Computed values

With r2SCAN+rVV10, we obtain for I4/mmm TiAl3(101) on R-3m Bi2Se3(0001) (remark: this method failed a lab check: work of separation) an interface separation energy of 1.73 J m-2.